Calculated properties

crystal & symmetry & theory & remark & result \\
\hline
NbW$_{4}$ & P$\bar{1}$, #2 & PBEsol & - & cell volume V (Z = 1) 79.95 Å³ \\
SnAlCuSe$_{4}$ & I$\bar{4}$, #82 & r2SCAN & - & cell volume V 352.2 Å³; number of atoms in the cell 14 \\
Ni$_{4}$PdCoFe$_{2}$ & Pmmm, #47 & EAM (force field) & - & cell volume V 93.63 Å³; number of formula units Z 1 \\
TaCsS$_{4}$ & Cc, #9 & HSE06 & - & cell volume V 733.4 Å³; number of formula units Z 4 \\
W3Si2 & P4/mbm & optB88-vdW & - & cell volume V (10 atoms) 146.1 Å³ \\
Rh$_{4}$Ni$_{5}$Fe$_{2}$ & C2/m, #12 & r2SCAN & - & cell volume V (22 atoms) 268.6 Å³; volume per atom 12.21 Å³ \\
W2Ru3Ag3 & Amm2 & PET-OMAD-S (machine-learned potential) & - & cell volume V 239.9 Å³; number of formula units Z 2 \\
Cu$_{2}$ScSi$_{2}$ & I4/mmm, #139 & r2SCAN & - & cell volume V 144.9 Å³; number of atoms in the cell 10 \\
Sc$_{3}$As$_{2}$Te & C2/m, #12 & r2SCAN+SOC & - & cell volume V 265.3 Å³; number of formula units Z 2 \\
Zn$_{2}$Fe & Cmcm, #63 & MACE-MPA-0 (machine-learned potential) & - & cell volume V 159.2 Å³; number of formula units Z 4 \\
PtCoSi$_{2}$ & P4mm, #99 & PBEsol & - & cell volume V 50.76 Å³; number of formula units Z 1 \\
ScYB$_{4}$ & P6/mmm, #191 & HSE12 & - & cell volume V (Z = 1) 65.61 Å³ \\
Ni$_{4}$MgS$_{5}$ & I4/mmm, #139 & r2SCAN+rVV10 & - & cell volume V (Z = 2) 376.4 Å³; volume per atom 18.82 Å³ \\
Hf2C & P-3m1 & PET-MAD-S 1.6 (machine-learned potential) & - & cell volume V (Z = 1) 48.72 Å³ \\
ordered CdSe$_{0.5}$Te$_{0.5}$ & P3m1, #156 & PET-OMAD-S (machine-learned potential) & - & cell volume V 124.5 Å³; number of atoms in the cell 4 \\
V$_{2}$TaC$_{2}$ & R$\bar{3}$m, #166 & MACE-MPA-0 (machine-learned potential) & - & cell volume V (hexagonal axes) 164.9 Å³; number of atoms in the cell 15 \\
CrMnTe2 & P-3m1 & r2SCAN & doubtful: it relaxed to a cell whose proportions differ from the given one's by over 8% & cell volume V 97.87 Å³; number of formula units Z 1 \\
Ag$_{3}$Na$_{9}$Sb$_{4}$O$_{16}$ & P2, #3 & PBEsol & - & cell volume V 413.7 Å³; number of atoms in the cell 32 \\
Pd$_{2}$B & Pnnm, #58 & PBEsol & - & cell volume V (6 atoms) 74.47 Å³ \\
trigonal barium disilicide & P$\bar{3}$m1, #164 & MACE-MPA-0 (machine-learned potential) & - & cell volume V 77.05 Å³; number of formula units Z 1; volume per atom 25.68 Å³ \\
rock-salt hafnium carbide & Fm$\bar{3}$m, #225 & LDA & - & cell volume V 95.97 Å³; number of formula units Z 4 \\
WSSe & Cm & PBE+D3(BJ) & - & cell volume V (Z = 4) 224.5 Å³; volume per atom 18.71 Å³ \\
PdY & Cmcm, #63 & r2SCAN+rVV10 & - & cell volume V (Z = 4) 175.9 Å³ \\
Pt$_{2}$LaCaAs$_{2}$ & P$\bar{3}$m1, #164 & r2SCAN & - & cell volume V 131.9 Å³; number of atoms in the cell 6 \\